Calculated properties

Q: What does r²SCAN give for TiPd2Al3 [P4/mmm]?
A: The modulus of rigidity (G) is 66 GPa and the Young's modulus is 174 GPa.

Q: What does r2SCAN+rVV10 give for TaSe2Br2 in bilayer form (remark: this method failed a lab check: work of separation)?
A: The ideal work of separation is 0.238 J m⁻².

Task: estimate the r2SCAN+rVV10 with HSE06 band edges result for the YPtSb(110) (F-43m)/SiO2(01-11) (P3221) heterointerface.
Answer: hole barrier from the film into the substrate 4.96 eV and electron barrier from the substrate into the film -2.26 eV

Task: estimate the r²SCAN result for Ti10In3Sb3 [P-62m].
Answer: Fermi-level DOS projected onto Ti 3d orbitals (per eV per Ti atom) 0.92, Fermi-level DOS projected onto In 5s orbitals (per eV per In atom) 0.004, Fermi-level DOS projected onto In 5p orbitals (per eV per In atom) 0.078, Fermi-level DOS projected onto Sb 5s orbitals (per eV per Sb atom) 0.003 and Fermi-level DOS projected onto Sb 5p orbitals (per eV per Sb atom) 0.050

Task: estimate the HSE result for ZnGaON [Pmc21].
Answer: calculated band-gap energy 1.8 eV

Q: What does r²SCAN give for ordered Rb0.5Li0.5BiMo2O8 [C2/c]?
A: The 4p-projected electron count per Rb site in the occupied bands is 6.0, the rubidium 4p band centre (filled states only, valence band top at zero) is -7.83 eV, the 6s-projected electron count per Bi site in the occupied bands is 1.8, the bismuth 6s band centre (filled states only, valence band top at zero) is -7.93 eV, the 6p-projected electron count per Bi site in the occupied bands is 1.1 and the bismuth 6p band centre (filled states only, valence band top at zero) is -4.09 eV.

Q: What does LDA give for Zr2Sn3Se10 [C2/m] (+1.6% axial strain along [010] at fixed cross-section)?
A: The DOS near E_F (about ±0.4 eV) is 0.166 states/eV per atom, the energy difference ΔE with respect to the unstrained lattice is 2.271 meV/atom and the axial stress under uniaxial loading (tensile positive) is 1.795 GPa.

Task: estimate the r²SCAN result for Sr2PtAuP2 [P-6m2].
Answer: mean atomic volume 23 Å³ per atom